Computed values

Formula	Symmetry	Functional	Remark	Calculated extent of unoccupied surface states into the band gap [eV]	Calculated in-gap extent of occupied surface states above the bulk VBM [eV]	Calculated portion of the bandgap spanned by surface states [eV]
YAgTe2	P-421m	a search for surface states (r2SCAN+rVV10)	-	0.00	0.00	0.00
AgZn2InTe4	I-42m	a search for surface states (r2SCAN+rVV10)	may differ on a face or cut of like energy	0.00	0.05	0.05